Simulation summary

triclinic CF5NS2 (space group P-1, No. 2) | r2SCAN+D3(BJ) | ΔH_f: -1.08 eV per atom